## La3Ni2S6 in I4/mmm
PET-OMat-S (machine-learned potential) results
unit cell volume: 479.1 Å³
number of atoms in the cell: 22